LaAgCu2F8 [I-4] was studied in r²SCAN, where its conventional cell volume equals 329.8 Å³ and its number of atoms in the cell equals 24.